Simulation summary

Q: What does PET-OMAD-S (machine-learned potential) give for K4TeSe [P4/mmm]?
A: The unit cell volume is 241.9 Å³, the number of atoms in the cell is 6 and the volume per atom is 40.31 Å³.

Q: What does rSCAN give for hexagonal WC [P-6m2]?
A: The volume of the unit cell is 20.76 Å³ and the number of atoms in the cell is 2.

Task: estimate the DFT (r2SCAN) result for Ca3Mn4O8 [#5].
Answer: unit-cell volume (Z = 2) 370.5 Å³

Q: What does revTPSS give for CaSnTe2 [P4/mmm]?
A: The cell volume V (Z = 1) is 128.4 Å³.

Q: What does DFT (PBE) give for Zn2SiS4 [#31]?
A: The unit-cell volume is 298.5 Å³ and the number of formula units Z is 2.

Task: estimate the DFT (r2SCAN) result for P4O6 [#217].
Answer: cell volume 418.6 Å³ and number of formula units Z 2

Q: What does DFT (r2SCAN) give for LiCr2O4 [#12]?
A: The cell volume (Z = 4) is 276.9 Å³.

Task: estimate the DFT (r2SCAN) result for CaNi2Zn3 [P6/mmm].
Answer: cell volume V (Z = 3) 276.7 Å³

Q: What does r2SCAN+rVV10 give for Sc2SiSe4 [Fd-3m]?
A: The unit cell volume (56 atoms) is 1368 Å³.

Task: estimate the DFT (r2SCAN) result for Pd3Se4 [#12].
Answer: unit-cell volume 275.7 Å³, number of formula units Z 2 and volume per atom 19.69 Å³

Task: estimate the r2SCAN+rVV10 result for Ca2Mg2CuP3 [#187].
Answer: cell volume (16 atoms) 327.8 Å³

Q: What does HSEsol+SOC give for PdSi [P4/nmm]?
A: The cell volume (4 atoms) is 55.00 Å³.

Task: estimate the DFT (PBEsol) result for SrPtO3 [#63].
Answer: unit cell volume 245.3 Å³, number of formula units Z 4 and volume per atom 12.27 Å³

Task: estimate the DFT (r2SCAN) result for Rb2LiInF6 [#15].
Answer: volume of the conventional unit cell 779.6 Å³ and number of formula units Z 4

Task: estimate the r2SCAN+rVV10 result for Te17Se12 [#1].
Answer: volume of the conventional unit cell 1010 Å³ and number of formula units Z 1

Task: estimate the DFT (PBEsol) result for CoB2 [#59].
Answer: unit cell volume 45.72 Å³ and number of atoms in the cell 6